{"compound": "Sc4BSeS2", "space_group": "I-4m2", "method": "r2SCAN", "B0 [GPa]": 97}
{"compound": "Ba9Nb2OCN10", "space_group": "P-1", "method": "r2SCAN", "B0 [GPa]": 60}
{"compound": "Rh3MoTi4", "space_group": "I4/mmm", "method": "r2SCAN", "B0 [GPa]": 204}
{"compound": "InTi2", "space_group": "Cmcm", "method": "PET-OMat-S (machine-learned potential)", "B0 [GPa]": 100}
{"compound": "IrCaAsO6", "space_group": "P-31c", "method": "r2SCAN", "B0 [GPa]": 122}
{"compound": "PdIr3Ge4", "space_group": "Pm", "method": "r2SCAN", "B0 [GPa]": 177}
{"compound": "MoF3", "space_group": "R-3c", "method": "r²SCAN+rVV10", "B0 [GPa]": 36}
{"compound": "Ru5Ge", "space_group": "P2/m", "method": "PBEsol", "remark": "doubtful: it relaxed to a cell whose proportions differ from the given one's by over 8%", "B0 [GPa]": 282}